Calculated properties

formula	symmetry	theory	plasma energy ħω_p [eV]	rms band velocity at the Fermi level [×10⁵ m/s]	λ × ρ0 [×10⁻¹⁶ Ω m²]	smallest principal plasma frequency [eV]	highest plasma frequency ωp in any direction [eV]	resistivity scaling figure of merit ρλ for the best axis [×10⁻¹⁶ Ω m²]
Mg3HfIr4	P4/mmm	r2SCAN meta-GGA	6.26	8.51	11.1	6.20	6.40	11.0